Computed values

compound  space group  system  theory  remark  result
Ba2ZnMoN4  Pmmn  -  r2SCAN  -  per-atom electron population of the occupied Ba(5p) states 5.9; VBM-referenced center of mass of the occupied Ba 5p partial DOS -12.04 eV; per-atom electron population of the occupied Zn(3d) states 9.9; VBM-referenced center of mass of the occupied Zn 3d partial DOS -6.05 eV; per-atom electron population of the occupied Mo(4d) states 4.0; VBM-referenced center of mass of the occupied Mo 4d partial DOS -3.51 eV
intermetallic TiMnRh2  No. 123  -  PET-OMat-S (machine-learned potential)  not the ground state  Voigt–Reuss–Hill shear modulus 67.57 GPa; aggregate Young's modulus Y (VRH) 175.9 GPa; elastic constant C11 216.9 GPa; elastic constant C12 71.56 GPa; elastic constant C13 141.1 GPa; elastic constant C33 225.3 GPa
Na2Rh2GeO6  No. 12  -  r2SCAN  -  energy above the hull (EAH) 0.0 meV per atom; E_coh 4.59 eV/atom; ρ 5.56 g/cm^3
Y2Pt4Ga3Ge (yttrium platinum gallium germanide)  No. 115  -  r2SCAN  -  density of states at the Fermi level with spin-orbit coupling 0.30 per eV per atom
Li7TaO6  R3  -1.2% biaxial strain in the (0001) plane  r2SCAN  -  min. optical phonon freq. at Γ (imag. as negative) 196.2 1/cm; orientationally averaged electronic relative permittivity εr,∞ 3.243; isotropically averaged refractive index n(λ → ∞) 1.801; refractive index difference ne − no 0.050
Li3AuI4  Amm2  on the lattice of Li3AgI4  vdW-DF3-opt1  -  hole conductivity effective mass (directional harmonic mean) 0.677 m_e
Sr3Al2Sb4 (strontium aluminum antimonide)  No. 15  -  r2SCAN+rVV10  -  average Bader volume per Sr atom 21.5 Å3; average Bader volume per Al atom 10.6 Å3; average Bader volume per Sb atom 51.5 Å3
CuMnCr2O6 (copper manganese chromium oxide)  No. 1  -  r2SCAN+U  -  size of the Mn NMR quadrupolar coupling CQ 19.7 MHz; highest zero-field quadrupole resonance frequency of the Mn nuclei 5.75 MHz
K2Li2USe4 (potassium lithium uranium selenide)  No. 12  at 300 K  r2SCAN+rVV10  -  median mean free path of heat carriers 16 nm; median group velocity of heat-carrying phonons 1.8 km s⁻¹; median relaxation time τ of the heat carriers 9.3 ps
Hf2ZrNiPd3As4  No. 6  -  r2SCAN + spin-orbit coupling  The undoped crystal's own electrons and holes change the coefficient by 10 μV/K or more up to 10²⁰ per cm³ at 300 K, up to 10²¹ at 600 K and up to 10²¹ at 900 K, and the second set's often at heavier doping and lower temperature too. Those values, of which some even have their sign reversed, hang on the overlap, and on giving electrons and holes the same relaxation time. r2SCAN can close a real gap. HSE06 gives these bands no gap  undoped Seebeck coefficient α at 300 K (scattering rate ∝ DOS) 10 μV K⁻¹; undoped Seebeck coefficient α at 600 K (scattering rate ∝ DOS) 21 μV K⁻¹; undoped Seebeck coefficient α at 900 K (scattering rate ∝ DOS) 29 μV K⁻¹
HgCdGe2O6  No. 15  -  r2SCAN  -  shortest Ge–O bond length 1.73 Å; shortest Hg–O bond length 2.08 Å; shortest Cd–O bond length 2.22 Å
LiLuNiSn  F-43m  -  r2SCAN  -  energy above the hull (EAH) 0.0 meV per atom; E_coh 4.05 eV/atom; ρ 9.02 g/cm^3; ΔEf with SOC -0.593 eV/atom
intermetallic Ca2Ir2Zn3Sn  No. 8  -  r2SCAN  -  elastic constant C46 0.9 GPa
intermetallic TiNbAgAl5  No. 123  -  PET-OMat-S (machine-learned potential)  -  bulk modulus B 112 GPa
KNa2O(OH)  No. 107  Ba dopant on a K site, in the growth that favours it most  r2SCAN with HSE06 band edges  -  formation energy with the Fermi level at midgap 0.12 eV
tetragonal germanium dioxide (100)/rubidium iodide (110)  -  -  r2SCAN+rVV10 with HSE06 band edges  -  valence band offset ΔEv (positive if lower in RbI) -1.95 eV; conduction band offset ΔEc (positive if lower in RbI) -2.81 eV
beryllium telluride (110)/cubic gallium nitride (110)  -  -  r2SCAN+rVV10 with HSE06 band edges  -  valence band offset ΔEv (positive if lower in GaN) 1.72 eV; conduction band offset ΔEc (positive if lower in GaN) 1.10 eV
ScZr2N3 (scandium zirconium nitride)  No. 194  -  r2SCAN+rVV10  -  intermediate-to-maximum principal plasma frequency ratio 0.79; solar absorptance of a flat surface 40 %; daylight transmittance at a film thickness of 10 nm 63 %; plasmonic FOM (−Re ε/Im ε) at 633 nm 1.29; optical reflectivity at a wavelength of 633 nm 68 %; absolute reflectance anisotropy between polarizations at 633 nm 8 points
Ac3Ta2N5S2  No. 139  -  r2SCAN shifted to the HSE06 gap  -  computed absorption edge offset above Eg 0.23 eV; direct-transition absorption onset at α = 10 × 10⁴ cm⁻¹ 2.08 eV; direct contribution to the absorption coefficient at 589 nm 10 per μm; ideal solar conversion efficiency of a 0.5 micron thick PV cell without phonon-assisted absorption 25.6 %
PtBiSb (platinum bismuth antimonide)  No. 198  -  r2SCAN  -  average Bader volume per Pt atom 23.6 Å3; average Bader volume per Bi atom 25.5 Å3; average Bader volume per Sb atom 24.0 Å3
intermetallic Zr6Co5Ru  No. 65  -  r2SCAN  -  partial DOS of Zr 4d states at EF per eV and Zr atom 0.66; partial DOS of Co 3d states at EF per eV and Co atom 0.22; partial DOS of Ru 4d states at EF per eV and Ru atom 0.19
Pb2Cu(OH)4Cl2  No. 99  -  r2SCAN+rVV10  -  B/G 2.29; longitudinal wave speed cL 3.43 km s⁻¹; transverse sound velocity 1.80 km s⁻¹; average speed of sound 2.01 km s⁻¹; Debye temperature TD 247 K; lower limit of lattice thermal conductivity 0.66 W/(m K)
Sr3Ga2P4  C2/c  electrons  HSE06 + spin-orbit coupling  -  S (900 K, doping 1e+18 cm⁻³) -712 μV K⁻¹; S (900 K, doping 1e+19 cm⁻³) -515 μV K⁻¹; S (900 K, doping 1e+20 cm⁻³) -322 μV K⁻¹; S (900 K, doping 1e+21 cm⁻³) -150 μV K⁻¹
C14H15ClN4O  No. 2  -  r2SCAN+rVV10  -  electric field gradient Vzz at O -17.1 ×10²¹ V/m²; asymmetry parameter of the electric field gradient at O 0.12; size of the O NMR quadrupolar coupling CQ 10.6 MHz; highest zero-field quadrupole resonance frequency of the O nuclei 3.17 MHz; electric field gradient Vzz at Cl 34.6 ×10²¹ V/m²; asymmetry parameter of the electric field gradient at Cl 0.20